compound, symmetry, functional, interband contribution to ε_2 at 3 eV, interband contribution to ε_2 at 5 eV
Hf2AlSi3, Amm2, r²SCAN, 22, 14